First-principles data

Task: estimate the r2SCAN meta-GGA result for Pd3Bi with 12/24 substitution of Pd atoms by Au and 4/8 substitution of Bi atoms by Ga (remark: it fails the test of stability).
Answer: relative formation volume -8.39 %, heat of formation (ΔH_form) -0.224 eV/atom and energy relative to competing phases 0.097 eV/atom

Q: What does r2SCAN meta-GGA give for Ag9In4 with 7/36 substitution of Ag atoms by Au and 8/16 substitution of In atoms by Ga (remark: it fails the test of stability)?
A: The relative formation volume is -4.73 %, the heat of formation (ΔH_form) is -0.0682 eV/atom and the energy relative to competing phases is 0.045 eV/atom.

Q: What does r2SCAN meta-GGA give for CoAl with Fe substituted for 3 of the 10 Co atoms?
A: The relative formation volume is -15.9 %, the heat of formation (ΔH_form) is -0.435 eV/atom and the energy relative to competing phases is -0.0030 eV/atom.

Task: estimate the r2SCAN meta-GGA result for CuSn with In substituted for 1 of the 10 Sn atoms.
Answer: relative formation volume -4.69 %, heat of formation (ΔH_form) -0.0516 eV/atom and energy relative to competing phases -0.0023 eV/atom

Q: What does r2SCAN meta-GGA give for Cu5Sn4 with Co on 3 of 15 Cu sites and Bi on 2 of 12 Sn sites?
A: The relative formation volume is -9.33 %, the heat of formation (ΔH_form) is 0.00304 eV/atom and the energy relative to competing phases is 0.041 eV/atom.

Task: estimate the r2SCAN meta-GGA result for CuSn with Fe substituted for 2 of the 10 Cu atoms.
Answer: relative formation volume -4.73 %, heat of formation (ΔH_form) -0.00883 eV/atom and energy relative to competing phases 0.032 eV/atom

Q: What does r2SCAN meta-GGA give for Cu3Sn with Zn substituted for 5 of the 10 Sn atoms?
A: The relative formation volume is -6.12 %, the heat of formation (ΔH_form) is -0.0264 eV/atom and the energy relative to competing phases is 0.013 eV/atom.

Q: What does r2SCAN meta-GGA give for Cu3Al with Bi substituted for 2 of the 6 Al atoms (remark: it fails the test of stability)?
A: The relative formation volume is -7.28 %, the heat of formation (ΔH_form) is -0.0287 eV/atom and the energy relative to competing phases is 0.10 eV/atom.

Task: estimate the r2SCAN meta-GGA result for Ni3Ga4 with 12/24 substitution of Ni atoms by Ag and 16/32 substitution of Ga atoms by Zn (remark: it fails the test of stability).
Answer: relative formation volume -4.41 %, heat of formation (ΔH_form) -0.155 eV/atom and energy relative to competing phases 0.083 eV/atom

Q: What does r2SCAN meta-GGA give for the PtBi IMC?
A: The relative formation volume is -11.74 %, the heat of formation (ΔH_form) is -53.60 kJ/mol, the energy relative to competing phases is -13.62 kJ/mol, the E-modulus is 88.800 GPa, the inverse volume compressibility is 118.7 GPa and the modulus of elasticity in shear is 32.3 GPa.

Task: estimate the r2SCAN meta-GGA result for Au3In2 with 4/12 substitution of Au atoms by Ni and 1/8 substitution of In atoms by Sn.
Answer: relative formation volume -3.29 %, heat of formation (ΔH_form) -0.179 eV/atom and energy relative to competing phases 0.035 eV/atom

Q: What does r2SCAN meta-GGA give for the CuSn IMC?
A: The relative formation volume is -4.72 %, the heat of formation (ΔH_form) is -10.00 kJ/mol and the energy relative to competing phases is -3.2 kJ/mol.

Task: estimate the r2SCAN meta-GGA result for Cu9In4 with 7/36 substitution of Cu atoms by Au and 3/16 substitution of In atoms by Al (remark: it fails the test of stability).
Answer: relative formation volume -7.46 %, heat of formation (ΔH_form) -0.0959 eV/atom and energy relative to competing phases 0.069 eV/atom

Q: What does r2SCAN meta-GGA give for Ni3Al with Ag substituted for 6 of the 15 Ni atoms (remark: it fails the test of stability)?
A: The relative formation volume is -5.31 %, the heat of formation (ΔH_form) is -0.1769 eV/atom and the energy relative to competing phases is 0.2011 eV/atom.

Task: estimate the r2SCAN meta-GGA result for Ni5Al3 with Sb substituted for 4 of the 9 Al atoms (remark: it fails the test of stability).
Answer: relative formation volume -17.0 %, heat of formation (ΔH_form) -0.290 eV/atom and energy relative to competing phases 0.12 eV/atom

Q: What does r2SCAN meta-GGA give for Cu6Sn5 with Zn on 4 of 12 Cu sites?
A: The relative formation volume is -3.02 %, the heat of formation (ΔH_form) is -0.00698 eV/atom and the energy relative to competing phases is 0.056 eV/atom.

Q: What does r2SCAN meta-GGA give for the Ni3In IMC?
A: The relative formation volume is -12.37 %, the heat of formation (ΔH_form) is -22.24 kJ/mol, the energy relative to competing phases is 20.68 kJ/mol, the E-modulus is 171.200 GPa, the inverse volume compressibility is 167.2 GPa and the modulus of elasticity in shear is 64.4 GPa.

Q: What does r2SCAN meta-GGA give for the CuBi IMC?
A: The relative formation volume is -6.84 %, the heat of formation (ΔH_form) is 16.32 kJ/mol and the energy relative to competing phases is 16.4 kJ/mol.

Q: What does r2SCAN meta-GGA give for Pd7Ga3 with 7/14 substitution of Pd atoms by Fe and 1/6 substitution of Ga atoms by Bi (remark: it fails the test of stability)?
A: The relative formation volume is -10.1 %, the heat of formation (ΔH_form) is -0.225 eV/atom and the energy relative to competing phases is 0.17 eV/atom.

Q: What does r2SCAN meta-GGA give for Ag9In4 with Cu on 7 of 36 Ag sites and Bi on 3 of 16 In sites?
A: The relative formation volume is -6.84 %, the heat of formation (ΔH_form) is 0.00314 eV/atom and the energy relative to competing phases is 0.049 eV/atom.

Task: estimate the r2SCAN meta-GGA result for the Pt2In3 IMC.
Answer: relative formation volume -8.05 %, heat of formation (ΔH_form) -289.5 kJ/mol, energy relative to competing phases 0.70 kJ/mol, E-modulus 126 GPa, inverse volume compressibility 128 GPa and modulus of elasticity in shear 47 GPa

Task: estimate the r2SCAN meta-GGA result for the PdSn4 IMC.
Answer: relative formation volume -3.63 %, heat of formation (ΔH_form) -121.0 kJ/mol, energy relative to competing phases 0.305 kJ/mol, E-modulus 69.3 GPa, inverse volume compressibility 65 GPa and modulus of elasticity in shear 26 GPa

Task: estimate the r2SCAN meta-GGA result for Au2Al with Sn on 2 of 8 Al sites (remark: it fails the test of stability).
Answer: relative formation volume -2.66 %, heat of formation (ΔH_form) -0.224 eV/atom and energy relative to competing phases 0.052 eV/atom

Task: estimate the r2SCAN meta-GGA result for Pt2Ga3.
Answer: relative formation volume -7.18 %, heat of formation (ΔH_form) -310.0 kJ/mol and energy relative to competing phases 2.75 kJ/mol